First-principles data

Al2 Ga3 In1 Sb6 (space group P31m) was studied in PBEsol, where its unit cell volume equals 356.2 Å³ and its number of atoms in the cell equals 12.
Cu1 Li5 O11 P3 (space group P1̄) was studied in r2SCAN+U, where its unit cell volume equals 441.6 Å³ and its number of atoms in the cell equals 40.
Au1 Ga1 O2 (space group R3̄m) was studied in HSE06, where its unit cell volume (hexagonal axes) equals 144.5 Å³ and its number of formula units Z equals 3.
Within r2SCAN, Ba1 Hf1 N2 (space group P4/nmm) is found to have a unit cell volume of 143.3 Å³, a number of atoms in the cell of 8 and a volume per atom of 17.91 Å³.
Within r2SCAN, Cd3 Sb4 Sr3 (space group I4̄3d) is found to have a unit cell volume of 1200 Å³ and a number of atoms in the cell of 40.
Within PBEsol, S3 Se1 Sn2 Sr2 (space group I4/mmm) is found to have a unit cell volume of 415.5 Å³ and a number of atoms in the cell of 16.
Ba1 Te3 (space group C2/m) was studied in LDA, where its unit cell volume equals 274.0 Å³, its number of atoms in the cell equals 8 and its volume per atom equals 34.25 Å³.
β-InSe was studied in LDA, where its unit cell volume equals 227.6 Å³, its number of formula units Z equals 4 and its volume per atom equals 28.45 Å³.
Cd4 Li3 S8 V1 (space group P4̄) was studied in r2SCAN, where its unit cell volume equals 367.4 Å³, its number of atoms in the cell equals 16 and its volume per atom equals 22.96 Å³.
Ag1 Bi2 O6 Sb1 (space group P1̄) was studied in r2SCAN+rVV10, where its unit cell volume equals 587.6 Å³, its number of formula units Z equals 4 and its volume per atom equals 14.69 Å³.
Cs2GeI4Br2 (space group Imm2) was studied in r2SCAN+rVV10, where its unit cell volume (18 atoms) equals 703.3 Å³ and its volume per atom equals 39.07 Å³.
Within PBEsol, CuAu-ordered InAlAs₂ (space group P4̄m2) is found to have a unit cell volume of 101.5 Å³, a number of formula units Z of 1 and a volume per atom of 25.39 Å³.
Pt2 Sn1 Sr5 (space group I4/mcm) was studied in HSE06, where its unit cell volume equals 1058 Å³ and its number of atoms in the cell equals 32.
spinel ZnCr₂Se₄ was studied in rVV10, where its unit cell volume equals 1212 Å³ and its number of formula units Z equals 8.
Co1 Cs1 Fe1 O4 (space group Pna2₁) was studied in HSE06, where its unit cell volume equals 518.0 Å³ and its number of formula units Z equals 4.
cubic LuH₂ was studied in r2SCAN+D4, where its unit cell volume equals 122.5 Å³ and its number of atoms in the cell equals 12.
LiBrO3·H2O (space group Cm) was studied in rev-vdW-DF2, where its unit cell volume equals 178.6 Å³ and its number of atoms in the cell equals 16.
Fe1 Ga1 O5 Zn2 (space group P6₃/mmc) was studied in PBE+U, where its unit cell volume (Z = 2) equals 209.5 Å³.
Ba4 Bi2 O1 (space group I4mm) was studied in r2SCAN+rVV10, where its unit cell volume (Z = 2) equals 520.1 Å³.
Within LDA, Ta3 V1 (space group Fm3̄m) is found to have a unit cell volume of 256.4 Å³ and a number of formula units Z of 4.
Within r2SCAN-L, Ga1 Ir1 Li1 Ni1 (space group F4̄3m) is found to have a unit cell volume of 196.6 Å³ and a number of formula units Z of 4.
In1 N4 Sc2 Y1 (space group I4̄m2) was studied in PBEsol, where its unit cell volume equals 197.9 Å³, its number of formula units Z equals 2 and its volume per atom equals 12.37 Å³.
La2RhIr3P4 (space group P-4m2) was studied in r2SCAN, where its unit cell volume equals 170.6 Å³ and its number of atoms in the cell equals 10.
Ba2 S6 Ta1 Y1 (space group R3̄m) was studied in r2SCAN+rVV10, where its unit cell volume (hexagonal axes) equals 1567 Å³ and its number of atoms in the cell equals 60.
C2 Ge2 Nb3 Ti1 (space group P3m1) was studied in r2SCAN, where its unit cell volume equals 112.8 Å³ and its number of formula units Z equals 1.
Within PBE, Mo1 Nb1 Ru4 Ti2 (space group Pmmm) is found to have a unit cell volume of 119.9 Å³, a number of formula units Z of 1 and a volume per atom of 14.99 Å³.
Cd6 Mg1 Se1 Te6 (space group R3m) was studied in r2SCAN, where its unit cell volume (hexagonal axes, Z = 3) equals 1427 Å³.
Within r2SCAN+rVV10, C9 Ga1 Rb1 Te2 (space group C2/m) is found to have a unit cell volume (Z = 8) of 1880 Å³.
Within r2SCAN, C2 Nb1 Zr1 (space group R3̄m) is found to have a unit cell volume (hexagonal axes, 12 atoms) of 145.0 Å³.
Within Stillinger-Weber (force field), Cd1 Hg1 Se1 Te1 (space group P3m1) is found to have a unit cell volume of 246.2 Å³ and a number of atoms in the cell of 8.
Within PBEsol, K2 O6 W1 Zr1 (space group P4/mmm) is found to have a unit cell volume of 132.1 Å³ and a number of formula units Z of 1.
B2 Ir3 Sc1 (space group P6/mmm) was studied in HSE06, where its unit cell volume (6 atoms) equals 76.36 Å³ and its volume per atom equals 12.73 Å³.